- Al3 La2 Pt1 (R-3m, #166), at p = 2 GPa: DFT-HSE06 lowest zone-center optical phonon frequency (negative if imaginary) 86.33 cm-1
- C2 Li1 Lu1 O6 (R-3, #148), +2.4% axial strain along [0001] at fixed cross-section: DFT-r2SCAN lowest zone-center optical phonon frequency (negative if imaginary) 93.59 cm-1, one-third of the trace of the high-frequency dielectric tensor 2.845, n<sub>∞</sub> (orientational average) 1.687, birefringence n<sub>∥</sub> − n<sub>⊥</sub> relative to the optic axis -0.211
- Cd1 F6 Rh1 Tl1 (P312, #149): DFT-r2SCAN lowest zone-center optical phonon frequency (negative if imaginary) 46.73 cm-1
- Cs3RbAu2P2 (Pm): PET-MAD-S 1.6 (machine-learned potential) lowest zone-center optical phonon frequency (negative if imaginary) 35.02 cm-1
- As2 Ca1 Cu2 (P4/nmm, #129): DFT-PBEsol lowest zone-center optical phonon frequency (negative if imaginary) 55.51 cm-1
- WCrB2 (Amm2): DFT-r2SCAN lowest zone-center optical phonon frequency (negative if imaginary) 222.9 cm-1
- ThCr2Si2-type SrCo<sub>2</sub>Si<sub>2</sub>, -0.5% isotropic strain within the (001) plane: DFT-r2SCAN lowest zone-center optical phonon frequency (negative if imaginary) 154.1 cm-1
- HgZn3Se2Te2 (P3m1), -1.5% uniaxial strain along [11-20]: N12 lowest zone-center optical phonon frequency (negative if imaginary) 22.18 cm-1